Compound  Space group  Functional  Result
Au2CuAl  Fm-3m  r²SCAN  distance to the convex hull 0.0 meV atom⁻¹; atomisation energy per atom 3.84 eV/atom; Fermi-level density of states 0.25 per eV per atom; γ_band 2.36 mJ/(mol K²); ρ_calc 13.31 g cm⁻³; SOC-corrected formation energy -0.278 eV/atom
cobalt dioxide (CoO2)  No. 12  r²SCAN+U  distance to the convex hull 151 meV atom⁻¹; Fermi-level density of states 0.14 per eV per atom; γ_band 0.99 mJ/(mol K²); ρ_calc 5.63 g cm⁻³